Simulation summary

With r2SCAN+SOC, we obtain for CdGaON (#29) (remark: The undoped crystal's own electrons and holes change the coefficient by 10 μV/K or more up to 10¹⁸ per cm³ at 900 K, and the second set's often at heavier doping and lower temperature too. Those values hang on the gap, and on giving electrons and holes the same relaxation time. r2SCAN usually makes a gap too narrow. HSE06 gives these bands a gap of 1.64 eV) an undoped thermopower at 600 K with ∇T along a of -541 μV K⁻¹, an undoped thermopower at 900 K with ∇T along a of -354 μV K⁻¹, an intrinsic Seebeck coefficient along the b axis at 600 K of -692 μV K⁻¹, an intrinsic Seebeck coefficient along the b axis at 900 K of -479 μV K⁻¹, an intrinsic Seebeck coefficient along the c axis at 600 K of -483 μV K⁻¹ and an intrinsic Seebeck coefficient along the c axis at 900 K of -313 μV K⁻¹.

With r2SCAN meta-GGA, we obtain for SrTcN₃ (#15) an E above hull of 84 meV per atom, a cohesive energy of the solid of 5.02 eV per atom and a density of 4.56 g/cc.